Computed values

PBEsol run on lanthanum lutetium oxide (LaLuO₃) [#167] finished: unit cell volume (hexagonal axes, 30 atoms) = 435.7 Å³
r2SCAN run on Pd4Bi3 [I4/mmm] finished: volume of the unit cell = 281.8 Å³, number of atoms in the cell = 14, volume per atom = 20.13 Å³